DFT results

| crystal | symmetry | system | functional | remark | result |
|---|---|---|---|---|---|
| Mo$_2$RhCo intermetallic | I4/mmm, tetragonal | - | N12 | - | formation energy from the elements -0.07 eV/atom |
| bismuth aluminum ruthenium oxide (BiAlRuO$_6$) | P4$_2$nm, tetragonal | 600 K | r²SCAN | - | size of cubic forces relative to harmonic forces in per cent for classical thermal motion 18; percentage contribution of four-phonon processes to the scattering of heat-carrying phonons 6; coherence contribution to lattice thermal conductivity in percent 9 |
| crystalline TaV in contact with a-HfO$_2$, interfacial oxygen 2 nm⁻² | - | - | r2SCAN with HSE06 band edges | a learned potential made the glass; doubtful | Φ$_{Bp}$ 4.097 eV |
| cubic NbO(100)/tetragonal TiAlN$_2$(001) [rock salt (100)] interface | - | - | r2SCAN+rVV10 | - | separation work 4.71 J/m^2; shortest distance across the interface 2.18 Å; Φ(NbO) − Φ(TiAlN$_2$) 1.40 eV |
| Mo2TiSi3 | Amm2 | - | GGA-PBEsol | - | lowest optical phonon frequency at Γ (imaginary shown as negative) 97.79 cm-1 |
| cubic Mg$_2$Si(111)/cubic SrCl$_2$(111) heterojunction | - | - | r2SCAN+rVV10 with HSE06 band edges | - | valence-band edge of Mg$_2$Si above that of SrCl$_2$ 5.59 eV; conduction-band edge of Mg$_2$Si above that of SrCl$_2$ -0.52 eV |
| Cu$_4$KRbCl$_4$I$_2$ | Pm, monoclinic | ε$_{biax}$ = +1.5% in the (100) plane | GGA-PBEsol | - | electron band mass 0.36 mₑ |
| Li2TaBiO6 | R3 | W substituting for Ta, 1 in 4 | HSE | - | calculated maximum bandgap in the neighbourhood of the Fermi energy 2.357 eV; calculated energy gap between occupied and unoccupied states 0.000 eV |